Calculated properties

With r²SCAN+rVV10, for the best-conducting or the mean polarisation, we obtain for B2 PdAl [Pm-3m] a ħω_p of the lowest plasmon (most conductive polarisation or polarisation average) of 2.39 eV.
Calculations on Al₃TiY₂ [R3̄m] (wavelength: 555, thickness: 10) with PBEsol, for the best-conducting or the mean polarisation (remark: above a zero of ε1 at 0.27 eV that is too damped to count) yield a ħω_p of the lowest plasmon (most conductive polarisation or polarisation average) of 14.01 eV.
Calculations on TlCaNa₂ [P4mm] with r²SCAN+rVV10, for the best-conducting or the mean polarisation yield a ħω_p of the lowest plasmon (most conductive polarisation or polarisation average) of 8.86 eV.
With r²SCAN, for the best-conducting or the mean polarisation, we obtain for NiLiGe [P4/nmm] (wavelength: 633, thickness: 10) a ħω_p of the lowest plasmon (most conductive polarisation or polarisation average) of 15.82 eV.
With PBEsol, for the best-conducting or the mean polarisation, we obtain for PtCaBa [Pnma] (wavelength: 633, thickness: 10) a ħω_p of the lowest plasmon (most conductive polarisation or polarisation average) of 2.48 eV.
Calculations on MgPt2Sn2 [P-4m2] (wavelength: 633, thickness: 10) with PBEsol, for the best-conducting or the mean polarisation yield a ħω_p of the lowest plasmon (most conductive polarisation or polarisation average) of 12.64 eV.
With r²SCAN, for the best-conducting or the mean polarisation, we obtain for YB₁₂ [Fm3̄m] (wavelength: 633, thickness: 10) a ħω_p of the lowest plasmon (most conductive polarisation or polarisation average) of 1.55 eV.
Calculations on TaPbSe₂ [P6̄m2] with r²SCAN, for the best-conducting or the mean polarisation yield a ħω_p of the lowest plasmon (most conductive polarisation or polarisation average) of 18.27 eV.